Simulation summary

formula & space group & theory & result \\
\hline
Cd1 Pt1 Sr1 & Pnma, #62 & r2SCAN & EFG tensor eigenvalue V$_{zz}$ for Sr 3.13 ×10²¹ V/m²; asymmetry parameter η of the Sr EFG tensor 0.01; unsigned quadrupole coupling constant (QCC) of Sr 23.1 MHz; highest Sr NQR frequency 3.84 MHz; EFG tensor eigenvalue V$_{zz}$ for Cd -3.59 ×10²¹ V/m²; asymmetry parameter η of the Cd EFG tensor 0.46 \\
Co2 In1 N1 Ru1 & P4/mmm, #123 & r2SCAN & EFG tensor eigenvalue V$_{zz}$ for Co 2.54 ×10²¹ V/m²; asymmetry parameter η of the Co EFG tensor 0.18; unsigned quadrupole coupling constant (QCC) of Co 25.8 MHz; highest Co NQR frequency 5.50 MHz; EFG tensor eigenvalue V$_{zz}$ for Ru 3.12 ×10²¹ V/m²; asymmetry parameter η of the Ru EFG tensor 0.00 \\
Ni2 Rh1 Zn3 Zr3 & P-62m, #189 & r2SCAN & EFG tensor eigenvalue V$_{zz}$ for Zr -2.34 ×10²¹ V/m²; asymmetry parameter η of the Zr EFG tensor 0.15; unsigned quadrupole coupling constant (QCC) of Zr 9.95 MHz; highest Zr NQR frequency 2.97 MHz; EFG tensor eigenvalue V$_{zz}$ for Ni 6.66 ×10²¹ V/m²; asymmetry parameter η of the Ni EFG tensor 0.00 \\
La2PtAg & P21/m & r2SCAN & EFG tensor eigenvalue V$_{zz}$ for Ag 7.36 ×10²¹ V/m²; asymmetry parameter η of the Ag EFG tensor 0.70 \\
i-MAX Sc$_{2}$Mo$_{4}$Al$_{3}$C$_{3}$ & - & r2SCAN & EFG tensor eigenvalue V$_{zz}$ for Sc 1.41 ×10²¹ V/m²; asymmetry parameter η of the Sc EFG tensor 0.87; unsigned quadrupole coupling constant (QCC) of Sc 7.51 MHz; highest Sc NQR frequency 1.48 MHz \\
C$_{2}$H$_{3}$MnN$_{9}$O & P2$_{1}$/c, #14 & r2SCAN+rVV10 & EFG tensor eigenvalue V$_{zz}$ for Mn -2.64 ×10²¹ V/m²; asymmetry parameter η of the Mn EFG tensor 0.53; unsigned quadrupole coupling constant (QCC) of Mn 21.1 MHz; highest Mn NQR frequency 6.02 MHz; EFG tensor eigenvalue V$_{zz}$ for O -11.7 ×10²¹ V/m²; asymmetry parameter η of the O EFG tensor 0.82 \\
Mn3NiPt4 & I4/mmm & r2SCAN & EFG tensor eigenvalue V$_{zz}$ for Ni 7.94 ×10²¹ V/m²; asymmetry parameter η of the Ni EFG tensor 0.00; unsigned quadrupole coupling constant (QCC) of Ni 31.1 MHz; highest Ni NQR frequency 15.5 MHz \\
Hf1 Pd6 Ta1 & P6$_{3}$/mmc, #194 & r2SCAN & EFG tensor eigenvalue V$_{zz}$ for Hf 1.66 ×10²¹ V/m²; asymmetry parameter η of the Hf EFG tensor 0.00; unsigned quadrupole coupling constant (QCC) of Hf 135 MHz; highest Hf NQR frequency 29.0 MHz; EFG tensor eigenvalue V$_{zz}$ for Ta -20.5 ×10²¹ V/m²; asymmetry parameter η of the Ta EFG tensor 0.00 \\
Ac1 La3 O14 Zr4 & R-3m, #166 & r2SCAN & EFG tensor eigenvalue V$_{zz}$ for La -18.1 ×10²¹ V/m²; asymmetry parameter η of the La EFG tensor 0.02; unsigned quadrupole coupling constant (QCC) of La 90.3 MHz; highest La NQR frequency 19.3 MHz; EFG tensor eigenvalue V$_{zz}$ for Ac -22.6 ×10²¹ V/m²; asymmetry parameter η of the Ac EFG tensor 0.00 \\
Cr2 F6 O1 V2 & Fd-3m, #227 & r2SCAN+U & EFG tensor eigenvalue V$_{zz}$ for Cr 6.95 ×10²¹ V/m²; asymmetry parameter η of the Cr EFG tensor 0.04; unsigned quadrupole coupling constant (QCC) of Cr 25.2 MHz; highest Cr NQR frequency 12.6 MHz; EFG tensor eigenvalue V$_{zz}$ for V 2.78 ×10²¹ V/m²; asymmetry parameter η of the V EFG tensor 0.00 \\
TbCoSn & Pnma & r2SCAN & EFG tensor eigenvalue V$_{zz}$ for Co 3.72 ×10²¹ V/m²; asymmetry parameter η of the Co EFG tensor 0.26; unsigned quadrupole coupling constant (QCC) of Co 37.8 MHz; highest Co NQR frequency 8.05 MHz; EFG tensor eigenvalue V$_{zz}$ for Sn 5.07 ×10²¹ V/m²; asymmetry parameter η of the Sn EFG tensor 0.65 \\
Al2 Co2 Fe1 Ir2 Ti1 & P-4m2, #115 & r2SCAN & EFG tensor eigenvalue V$_{zz}$ for Co -0.22 ×10²¹ V/m²; unsigned quadrupole coupling constant (QCC) of Co 2.25 MHz \\
La1 Rh6 Sb1 Si3 & P-6m2, #187 & r2SCAN & EFG tensor eigenvalue V$_{zz}$ for La -8.26 ×10²¹ V/m²; asymmetry parameter η of the La EFG tensor 0.00; unsigned quadrupole coupling constant (QCC) of La 41.2 MHz; highest La NQR frequency 8.82 MHz; EFG tensor eigenvalue V$_{zz}$ for Si 2.82 ×10²¹ V/m²; asymmetry parameter η of the Si EFG tensor 0.32 \\
Ba2 Bi4 Ca3 & P2$_{1}$/c, #14 & r2SCAN+rVV10 & EFG tensor eigenvalue V$_{zz}$ for Ba 3.01 ×10²¹ V/m²; asymmetry parameter η of the Ba EFG tensor 0.69; unsigned quadrupole coupling constant (QCC) of Ba 17.2 MHz; highest Ba NQR frequency 9.26 MHz \\
Ti$_{2}$C (dititanium carbide) & P-3m1, #164 & r2SCAN & EFG tensor eigenvalue V$_{zz}$ for Ti 1.21 ×10²¹ V/m²; asymmetry parameter η of the Ti EFG tensor 0.00; unsigned quadrupole coupling constant (QCC) of Ti 7.24 MHz; highest Ti NQR frequency 1.55 MHz; EFG tensor eigenvalue V$_{zz}$ for C 0.22 ×10²¹ V/m²; asymmetry parameter η of the C EFG tensor 0.00 \\
Hf2Nb3Ge4 & P21/c & r2SCAN & EFG tensor eigenvalue V$_{zz}$ for Hf 8.40 ×10²¹ V/m²; asymmetry parameter η of the Hf EFG tensor 0.33; unsigned quadrupole coupling constant (QCC) of Hf 685 MHz; highest Hf NQR frequency 145 MHz \\
C4 Ca4 N1 Ni3 & C2/m, #12 & r2SCAN & EFG tensor eigenvalue V$_{zz}$ for N 1.15 ×10²¹ V/m²; asymmetry parameter η of the N EFG tensor 0.47; unsigned quadrupole coupling constant (QCC) of N 0.569 MHz; highest N NQR frequency 0.493 MHz \\
K$_{2}$CN$_{2}$ (dipotassium cyanamide) & C2/m, #12 & r2SCAN & EFG tensor eigenvalue V$_{zz}$ for N 1.10 ×10²¹ V/m²; asymmetry parameter η of the N EFG tensor 0.57; unsigned quadrupole coupling constant (QCC) of N 0.544 MHz; highest N NQR frequency 0.486 MHz \\
BaSn3As3 & R-3 & r2SCAN+rVV10 & EFG tensor eigenvalue V$_{zz}$ for Ba -6.62 ×10²¹ V/m²; asymmetry parameter η of the Ba EFG tensor 0.00; unsigned quadrupole coupling constant (QCC) of Ba 37.8 MHz; highest Ba NQR frequency 18.9 MHz; EFG tensor eigenvalue V$_{zz}$ for Sn -5.68 ×10²¹ V/m²; asymmetry parameter η of the Sn EFG tensor 0.92 \\